Simulation summary

1. tetragonal ZnIn2Se4 (zinc indium selenide) (space group P-42m, no. 111): r2SCAN+rVV10 Zn RMS displacement per axis at 0 K 0.050 Å, In RMS displacement per axis at 0 K 0.042 Å, Se RMS displacement per axis at 0 K 0.045 Å